First-principles data

* C12H40As2Mn3N8S8 (P-1): r2SCAN with spin–orbit coupling magnetic anisotropy constant 0.026 MJ/m³, magnetic anisotropy energy 0.042 meV per magnetic atom
* ScCuAu (I4mm): r2SCAN field gradient Vzz (Sc) 0.00 ×10²¹ V/m², field gradient Vzz (Cu) -1.98 ×10²¹ V/m², field gradient's asymmetry (Cu) 0.00, quadrupole coupling size (Cu) 10.5 MHz, highest NQR line (Cu) 5.26 MHz
* Mg$_{3}$W$_{2}$Al$_{18}$ (Fd$\bar{3}$m, cubic): r2SCAN permittivity at 633 nm (ε1) -6.5, permittivity at 633 nm (ε2) 41
* GeSiC$_{2}$ (P$\bar{6}$m2, hexagonal), +1% uniaxial strain along [1-100]: r2SCAN+rVV10 energy relative to the unstrained cell 2.066 meV/atom, uniaxial stress, positive in tension 4.436 GPa
* C16H28N2O5 (P1): r2SCAN+rVV10 shear modulus 6.8 GPa, Young's modulus 17.3 GPa, Poisson ratio 0.28, density 1.30 g/cm³, hydrostatic bulk modulus 12.2 GPa, universal anisotropy index 2.9
* Si$_{2}$C$_{3}$H$_{6}$Cl$_{4}$ (P$\bar{1}$, triclinic): r2SCAN+rVV10 formation energy -0.7 eV per atom
* V2OF8 (P2/c): r2SCAN+U (remark: not an altermagnet) spin polarisation of a current along its best direction 0.00 %, largest altermagnetic splitting 0.00 eV, mean altermagnetic splitting 0.000 eV
* C$_{21}$H$_{15}$NS (P$\bar{1}$, triclinic): r2SCAN+rVV10 mean electron effective mass 3.30 electron masses
* La6IrTe2 (P-62m): r2SCAN+rVV10 shear modulus 29.3 GPa, Young's modulus 74.1 GPa, Poisson ratio 0.26, density 7.77 g/cm³, hydrostatic bulk modulus 52.5 GPa, universal anisotropy index 0.17
* Ba$_{3}$BP$_{3}$O$_{12}$ (Ibca, orthorhombic): r2SCAN (remark: without LO-TO splitting) highest zone-center phonon frequency 1169 cm⁻¹
* Sr(OH)F (Pmn2$_{1}$, orthorhombic): r2SCAN electron density of states mass 0.51 m_e, effective density of conduction states at 300 K 9.1e+18 per cm³, distance to the next conduction band 1.97 eV, hole mass 13 m_e, hole density of states mass 19 m_e, effective density of valence states at 300 K 2e+21 per cm³
* MgSe$_{2}$O$_{5}$ (Pbcn, orthorhombic): r2SCAN net magnetic moment 0.0 μB per atom
* C$_{6}$H$_{6}$CdN$_{4}$O$_{4}$ (P$\bar{1}$, triclinic), holes: HSE06 with spin–orbit coupling (remark: The holes are so heavy that they may hop rather than move in bands, which the calculation assumes) highest power factor over relaxation time (300 K) 4.7 ×10¹⁰ W/(m K² s), highest power factor over relaxation time (600 K) 3.8 ×10¹⁰ W/(m K² s), highest power factor over relaxation time (900 K) 3.6 ×10¹⁰ W/(m K² s)
* Sr2FeCrAsO3 (P4/nmm), neutral O vacancy, site 2c at 0.25 0.25 0.57, O-rich: r2SCAN unrelaxed formation energy 5.40 eV, change of net moment 0.2 μB
* RbYO$_{2}$ (R$\bar{3}$m, rhombohedral): r2SCAN static dielectric constant 14
* LaFeGeSi (P2$_{1}$/m, monoclinic): r2SCAN Curie Weiss temperature -669 K